First-principles data

TaGa2 (Cmmm) by r²SCAN → unit cell volume (12 atoms) 191.5 Å³
Ba18Sr35CaO54 (P1) by r²SCAN → unit cell volume 1988 Å³, number of atoms in the cell 108, volume per atom 18.41 Å³
SrCdO2 (R-3m) by r²SCAN → unit cell volume (hexagonal axes, 12 atoms) 178.2 Å³, volume per atom 14.85 Å³
Y2RhIr3 (R-3m) by r²SCAN → unit cell volume (hexagonal axes, 18 atoms) 319.9 Å³
Ti4AgAl5 (P4/mmm) by PET-OMat-S (machine-learned potential) → unit cell volume 162.9 Å³, number of formula units Z 1
PtCu6In (P-6m2) by GGA-PBEsol → unit cell volume 103.3 Å³, number of formula units Z 1
BaSr2(PO4)2 (R-3m) by r²SCAN → unit cell volume (hexagonal axes, Z = 3) 520.6 Å³
Sr2Mn2Pb (Pbam) by GGA-PBE → unit cell volume (10 atoms) 287.4 Å³, volume per atom 28.74 Å³
Sc3Au2Zn (P4/mmm) by GGA-PBEsol → unit cell volume 111.4 Å³, number of atoms in the cell 6
B4Se4ClF3 (Amm2) by rVV10 → unit cell volume 518.9 Å³, number of formula units Z 2
CaMnZr2O6 (R3) by r2SCAN+U → unit cell volume (hexagonal axes) 388.8 Å³, number of atoms in the cell 30, volume per atom 12.96 Å³
BaSrAlTaO6 (F-43m) by HSE → unit cell volume (Z = 4) 488.0 Å³
TiAuB (Cmcm) by GGA-PBEsol → unit cell volume (Z = 4) 148.1 Å³
CuCo3O4 (I-42m) by r2SCAN+U → unit cell volume (16 atoms) 184.6 Å³
HgZn2S2Se (P3m1) by Stillinger-Weber (force field) → unit cell volume 134.0 Å³, number of atoms in the cell 6, volume per atom 22.33 Å³
MgPd4Cu (C2/m) by r²SCAN → unit cell volume (Z = 2) 173.6 Å³